Q: What does r2SCAN+rVV10 give for C₈H₁₄ClNO in P2₁, no. 4?
A: The nearest neighbours (H–O) is 0.98 Å, the nearest neighbours (H–N) is 1.04 Å, the nearest neighbours (C–H) is 1.08 Å, the nearest neighbours (C–C) is 1.39 Å and the nearest neighbours (H–Cl) is 2.12 Å.

Task: estimate the DFT-PBEsol result for Sn-site Hf (3-fold site) in SnSTe in R3m, no. 160 (on 1 of 8 sublattice sites).
Answer: density of states within about 0.4 eV of the Fermi level 0.409 states/eV per atom

Task: estimate the DFT-r2SCAN result for Na4ReN3 in Cc.
Answer: bulk modulus 45 GPa

Task: estimate the DFT-r2SCAN result for Ga₃CoZr₂ in P6₃/mmc, no. 194.
Answer: plasma frequency 2.64 eV, rms Fermi velocity 3.32 ×10⁵ m/s, resistivity times mean free path 25.9 ×10⁻¹⁶ Ω m², lowest plasma frequency 2.58 eV, highest plasma frequency 2.74 eV and resistivity times mean free path along best axis 25.3 ×10⁻¹⁶ Ω m²